DFT results

VPt<sub>2</sub>Se<sub>6</sub> (#164), on the lattice of VPt2S6 by rev-vdW-DF2 → magnetization M 0.12 μB/atom
Cs2Hg2UBr6 (#12) by r2SCAN+rVV10 → magnetization M 0.18 μB/atom
NaVSi2O6 (C2/c) by SCAN (remark: in its own antiferromagnetic order) → magnetization M 0.00 μB/atom
Mn<sub>2</sub>CrSbO<sub>6</sub> (#146) by r2SCAN+U → magnetization M 0.00 μB/atom